1. rhombohedral LaCu₃ (space group R-3m): DFT (r2SCAN) density 8.11 g/cm³, energy above competing phases 56 meV/atom, cohesive energy 4.01 eV/atom, states at Fermi level 0.59 per eV per atom
2. trigonal neodymium sesquioxide (space group P-3m1): r²SCAN0 density 7.30 g/cm³; vs measured: density = 7.24 g/cm³ (293 K)
3. ThSi2-type YSi2 (space group I41/amd): DFT (r2SCAN) density 4.18 g/cm³, energy above competing phases 78 meV/atom, cohesive energy 5.05 eV/atom, states at Fermi level 0.42 per eV per atom; vs measured: density = 4.39 g/cm³ (tetragonal, theoretical density)
4. tetragonal NbW₂Al (space group I4₁/amd): DFT (r2SCAN) density 12.56 g/cm³, mean distance to the nearest neighbour 2.729 Å, lattice constant a 6.501 Å, lattice constant c 12.20 Å
5. Mg2AlO2(BO3) (space group P2/m): DFT (r2SCAN) density 3.34 g/cm³, cohesive energy 5.99 eV/atom
6. MnP-type PdGe (space group Pnma): DFT-PBEsol density 9.40 g/cm³, energy above competing phases -66 meV/atom, states at Fermi level 0.26 per eV per atom
7. LiBSe2 (space group I-42d): hybrid DFT (HSE06) density 4.153 g/cm³, mean distance to the nearest neighbour 2.184 Å, lattice constant a 5.649 Å, lattice constant c 8.806 Å, mean distance from the Li site to its 4 nearest neighbours 2.532 Å
8. hexagonal RbAuPo (space group P6₃/mmc): r²SCAN+rVV10 density 7.77 g/cm³, energy above competing phases -3 meV/atom, cohesive energy 2.97 eV/atom, states at Fermi level 0.05 per eV per atom
9. Fe-B-W-Al metallic glass (21 at.% B, 14 at.% W and 8 at.% Al, balance Fe): DFT (r2SCAN) (remark: a learned potential made the glass) density 9.145 g/cm³, mean coordination 12.053, mean bond length 2.515 Å, formation energy 0.057 eV/atom
10. monoclinic Ba₂Hf₂(O₂)F₁₀ (space group C2/m): r²SCAN+rVV10 density 6.29 g/cm³, energy above competing phases 78 meV/atom, cohesive energy 5.90 eV/atom
11. amorphous B34Al25P25Si16 oxide: r²SCAN+rVV10 (remark: a learned potential made the glass) density 2.258 g/cm³, Young's modulus 48.862 GPa, mean coordination of the cations 3.717, mean bond length 1.563 Å, formation energy -2.701 eV/atom
12. Rb2SrBeH6 (space group C2/m): DFT (r2SCAN) density 2.63 g/cm³, energy above competing phases 76 meV/atom, cohesive energy 2.49 eV/atom
13. monoclinic Nb₃V₂Te₄ (space group P2/m): DFT (r2SCAN) density 5.26 g/cm³, energy above competing phases 78 meV/atom, cohesive energy 4.64 eV/atom, states at Fermi level 0.28 per eV per atom
14. hexagonal Ba₄Au₃Ge₅ (space group P-6m2): DFT (r2SCAN) density 7.35 g/cm³
15. amorphous indium germanium tin tungsten oxide (Ge/(In+Ge+Sn+W) = 0.21, Sn/(In+Ge+Sn+W) = 0.14, W/(In+Ge+Sn+W) = 0.1): r²SCAN+rVV10 (remark: a learned potential made the glass) density 6.230 g/cm³, Young's modulus 91.5 GPa, mean coordination of the cations 5.35, mean bond length 2.047 Å, formation energy -1.84 eV/atom
16. rhombohedral Rh₂Zn₅ (space group R-3m): DFT (r2SCAN) density 9.23 g/cm³, energy above competing phases 49 meV/atom, cohesive energy 2.97 eV/atom, states at Fermi level 0.20 per eV per atom
17. fluorite-type yttrium(II) hydride: DFT (r2SCAN) density 4.29 g/cm³, energy above competing phases -27 meV/atom, cohesive energy 3.73 eV/atom, states at Fermi level 0.22 per eV per atom; vs measured: density = 4.293 g/cm³ (X-ray)
18. hexagonal Mg₂HfTa₃N₆ (space group P6₃/mcm): DFT (r2SCAN) density 11.28 g/cm³, energy above competing phases -19 meV/atom, cohesive energy 6.72 eV/atom, states at Fermi level 0.19 per eV per atom
19. rhombohedral MgZnTeSe (space group R3m): r²SCAN+rVV10 density 4.51 g/cm³, energy above competing phases 38 meV/atom, cohesive energy 3.14 eV/atom
20. trigonal copper(I) ferrite (space group P3m1): r²SCAN+U density 5.25 g/cm³, energy above competing phases 233 meV/atom; vs measured: CuFeO2 (delafossite, R-3m): density = 5.41 g/cm³
21. orthorhombic Hf₂GeSiTe₂ (space group Pccm): DFT (r2SCAN) density 8.44 g/cm³, energy above competing phases 10 meV/atom, cohesive energy 5.07 eV/atom, states at Fermi level 0.21 per eV per atom
22. monoclinic Sn₂SiO₄ (space group P2/c): r²SCAN+rVV10 density 5.39 g/cm³, energy above competing phases 62 meV/atom, cohesive energy 5.39 eV/atom
23. monoclinic LiTi₂O₄ (space group P2/m): r²SCAN+U density 3.69 g/cm³
24. amorphous Nb62Bi38 oxide: r²SCAN+rVV10 (remark: a learned potential made the glass) density 6.074 g/cm³, Young's modulus 64.1 GPa, mean coordination of the cations 5.80, mean bond length 2.123 Å, formation energy -2.41 eV/atom